* monoclinic hafnium oxide, La-on-Hf substitution paired with an Y-on-Hf substitution (La_Hf–Y_Hf): HSE06 (remark: the host may rearrange around La_Hf–Y_Hf(0)) binding energy E_b (neutral pair from neutral constituents, isolated defects minus complex) 0.96 eV